DFT results

We ran r2SCAN with HSE06 band edges on F on S's site in FePS [P21/c] and found that its emission linewidth at 300 K for electron capture by the +1 charge state is 0.27 eV.